First-principles data

With DFT (LDA), we obtain for Ga2Al2N3P (space group Cm) (remark: doubtful: it includes the strain energy of another functional's geometry) a formation energy of -0.79 eV/atom. Calculations on Pt2Sb (space group Aea2) with DFT (r2SCAN) yield a formation energy of -0.33 eV/atom.